Calculated properties

bismuth orthosilicate (space group I-43d, no. 220) | r²SCAN | conventional cell volume (76 atoms): 1096 Å³
orthorhombic lanthanum gallate (space group Pnma, no. 62) | vdW-DF-cx | conventional cell volume (Z = 4): 236.4 Å³
F7FeGe (space group P21/c, no. 14) | r2SCAN+U+rVV10 | conventional cell volume: 420.1 Å³ | number of formula units Z: 4
Al3InO4 (space group Amm2, no. 38) | rSCAN | conventional cell volume: 222.8 Å³ | number of formula units Z: 2 | volume per atom: 13.93 Å³